formula & symmetry & method & result \\
\hline
SrTaNbIr$_{2}$ & I$\bar{4}$m2 & r²SCAN & unscreened intraband plasma energy 3.74 eV; smallest principal Drude plasma energy ħω_p 2.91 eV; lowest plasmon frequency 14.27 eV; solar absorptance at zero transmittance 51 %; light transmittance τ$_{v}$ of a 10 nm layer 32 %; energy width ΔE of the hyperbolic window 0.00 eV \\
LaY$_{2}$Sb$_{3}$ & P$\bar{3}$m1 & r2SCAN+rVV10 & unscreened intraband plasma energy 1.84 eV; lowest plasmon frequency 14.40 eV; solar absorptance at zero transmittance 60 %; light transmittance τ$_{v}$ of a 10 nm layer 36 %; energy width ΔE of the hyperbolic window 0.00 eV; mean imaginary part of the interband dielectric function from 800 to 2500 nm 9.4 \\
Y$_{3}$BC$_{3}$ & Cmcm & r²SCAN & unscreened intraband plasma energy 1.52 eV; lowest plasmon frequency 13.61 eV; solar absorptance at zero transmittance 66 %; light transmittance τ$_{v}$ of a 10 nm layer 49 %; energy width ΔE of the hyperbolic window 0.00 eV; mean imaginary part of the interband dielectric function from 800 to 2500 nm 8.4 \\
La3Ni2Zn2Si4 & Immm & r²SCAN & unscreened intraband plasma energy 3.20 eV; smallest principal Drude plasma energy ħω_p 2.59 eV; lowest plasmon frequency 14.21 eV; solar absorptance at zero transmittance 49 %; light transmittance τ$_{v}$ of a 10 nm layer 30 %; energy width ΔE of the hyperbolic window 0.00 eV \\
ScAgAl$_{2}$ & P4/mmm & r²SCAN & unscreened intraband plasma energy 5.80 eV; lowest plasmon frequency 14.23 eV; plasmonic figure of merit −ε′/ε″ at 633 nm 0.09; solar absorptance at zero transmittance 38 %; light transmittance τ$_{v}$ of a 10 nm layer 26 %; energy width ΔE of the hyperbolic window 0.00 eV \\
In8GaBi2 & C2/m & r²SCAN & unscreened intraband plasma energy 5.23 eV; smallest principal Drude plasma energy ħω_p 4.60 eV; lowest plasmon frequency 11.26 eV; plasmonic figure of merit −ε′/ε″ at 633 nm 1.1; solar absorptance at zero transmittance 19 %; light transmittance τ$_{v}$ of a 10 nm layer 14 % \\
ZrIr$_{7}$ & Fm$\bar{3}$m & r²SCAN & unscreened intraband plasma energy 7.45 eV; lowest plasmon frequency 13.65 eV; plasmonic figure of merit −ε′/ε″ at 633 nm 0.42; solar absorptance at zero transmittance 27 %; light transmittance τ$_{v}$ of a 10 nm layer 14 %; mean imaginary part of the interband dielectric function from 800 to 2500 nm 59 \\
LaCo$_{3}$ & R$\bar{3}$m & r²SCAN & unscreened intraband plasma energy 3.09 eV; smallest principal Drude plasma energy ħω_p 1.83 eV; lowest plasmon frequency 9.20 eV; solar absorptance at zero transmittance 43 %; light transmittance τ$_{v}$ of a 10 nm layer 18 %; energy width ΔE of the hyperbolic window 0.00 eV \\
SrTiRh & P4/nmm & r²SCAN & unscreened intraband plasma energy 2.59 eV; smallest principal Drude plasma energy ħω_p 1.38 eV; lowest plasmon frequency 10.61 eV; solar absorptance at zero transmittance 51 %; light transmittance τ$_{v}$ of a 10 nm layer 32 %; energy width ΔE of the hyperbolic window 0.04 eV \\
Ir$_{2}$PdGa$_{3}$ & P4/mmm & r²SCAN & unscreened intraband plasma energy 5.96 eV; smallest principal Drude plasma energy ħω_p 5.57 eV; lowest plasmon frequency 19.81 eV; plasmonic figure of merit −ε′/ε″ at 633 nm 0.21; solar absorptance at zero transmittance 43 %; light transmittance τ$_{v}$ of a 10 nm layer 34 % \\
Sc3Zr2N4 & R-3m & r²SCAN & unscreened intraband plasma energy 3.51 eV; smallest principal Drude plasma energy ħω_p 1.64 eV; lowest plasmon frequency 14.00 eV; plasmonic figure of merit −ε′/ε″ at 633 nm 0.71; solar absorptance at zero transmittance 41 %; light transmittance τ$_{v}$ of a 10 nm layer 45 % \\
Ca$_{2}$Ir$_{4}$Ge$_{3}$Si & P$\bar{4}$m2 & r²SCAN & unscreened intraband plasma energy 4.12 eV; smallest principal Drude plasma energy ħω_p 2.22 eV; lowest plasmon frequency 18.60 eV; plasmonic figure of merit −ε′/ε″ at 633 nm 0.26; solar absorptance at zero transmittance 41 %; light transmittance τ$_{v}$ of a 10 nm layer 31 % \\